DFT results

tetragonal SnGa4Sb2Se [No. 121], temperature: 600, carriers: electrons, doping: 19; r2SCAN; Fröhlich scattering fraction for electrons in the impurity-free crystal at 600 K 83 %; inverse electron lifetime due to polar phonons in the impurity-free crystal at 600 K 12.3 per ps; electron deformation potential 6.5 eV; AMSET input high-frequency relative permittivity 15.4
triclinic Re2SeS3 [No. 2]; AMSET without the carriers' screening of phonons (r2SCAN's bands fitted to HSE06's, with spin-orbit coupling); Fröhlich scattering fraction for electrons in the impurity-free crystal at 600 K 60 %; n-type power factor anisotropy at 600 K (AMSET, best-axis peak over worst-axis value at the same doping) 7.5; AMSET power factor at 600 K and optimal electron doping along the most favourable axis 38.2 μW/(cm K²); σ (AMSET, n_e = 10¹⁹ cm⁻³, T = 600 K) 114 S/cm; electron mobility at n = 10¹⁹ cm⁻³ and 600 K (AMSET) 71 cm²/(V s)
monoclinic BaP2 [No. 14]; AMSET without the carriers' screening of phonons (r2SCAN's bands fitted to HSE06's, with spin-orbit coupling); Fröhlich scattering fraction for electrons in the impurity-free crystal at 600 K 98 %; n-type power factor anisotropy at 600 K (AMSET, best-axis peak over worst-axis value at the same doping) 2.4; AMSET power factor at 600 K and optimal electron doping along the most favourable axis 6.7 μW/(cm K²); σ (AMSET, n_e = 10¹⁹ cm⁻³, T = 600 K) 25 S/cm; electron mobility at n = 10¹⁹ cm⁻³ and 600 K (AMSET) 16 cm²/(V s)